Crystal & Space group & Theory & Result & lab value \\
\hline
cobalt tantalum sulfide (Co2Ta9S6) & P-62m, no. 189 & r2SCAN + spin-orbit coupling & magnetocrystalline anisotropy energy per unit volume 0.28 MJ/m³; magnetocrystalline anisotropy energy 0.26 meV per magnetic atom & - \\
Y-Ag-In compound Y4AgIn & P4/mmm, no. 123 & r2SCAN & d ln μ/d ln V of the magnetic moment μ -0.28; bulk modulus (K) 54.6 GPa & - \\
boron nitride & R3m, no. 160 & HSE06 & computed band gap 6.95 eV & BN (hexagonal, P63/mmc): band gap 5.8 eV (298 K) \\
Ba6NiPd2Au & R3 & r2SCAN & Ba 5d contribution to N(EF) in states per eV per Ba atom 0.67; Ni 3d contribution to N(EF) in states per eV per Ni atom 0.17; Pd 4d contribution to N(EF) in states per eV per Pd atom 0.061; Au 5d contribution to N(EF) in states per eV per Au atom 0.023 & - \\